DFT results

DFT (PBE) run on TiS [P63/mmc] finished: unit cell volume = 59.43 Å³, number of atoms in the cell = 4
WC run on vacancy-ordered double perovskite Rb2TiCl6 [Fm-3m] finished: cell volume V = 983.9 Å³, number of atoms in the cell = 36
DFT (r2SCAN) run on Ga3Al3P4Sb2 [P3m1] finished: unit cell volume (12 atoms) = 278.0 Å³, volume per atom = 23.17 Å³
revTPSS run on Cd4P2I3 [Pbca, #61] finished: unit cell volume = 2094 Å³, number of formula units Z = 8
r2SCAN+U run on ZnFeSiO4·H2O [Cc] finished: volume of the conventional unit cell (Z = 4) = 386.8 Å³
r2SCAN+rVV10 run on Sr2NAt [R-3m] finished: cell volume (hexagonal axes) = 331.8 Å³, number of atoms in the cell = 12
DFT (PBEsol) run on In2GaScO6 [R3, #146] finished: cell volume (hexagonal axes, 30 atoms) = 350.7 Å³
DFT (r2SCAN) run on ordered K0.5Na0.5 [P6_3/mmc, #194] finished: cell volume (12 atoms) = 670.6 Å³
PET-OMAD-S (machine-learned potential) run on MoTi3N4 [P-6m2, #187] finished: conventional cell volume (Z = 1) = 75.87 Å³, volume per atom = 9.484 Å³
DFT (PBEsol) run on 2H-CuAlO2 [P63/mmc] finished: unit cell volume = 79.98 Å³, number of atoms in the cell = 8
DFT (LDA) run on GaCCl [P-3m1, #164] finished: unit cell volume = 87.49 Å³, number of atoms in the cell = 6, volume per atom = 14.58 Å³
DFT (r2SCAN) run on Bi8WMo2TeO24 [P21] finished: cell volume V (72 atoms) = 987.8 Å³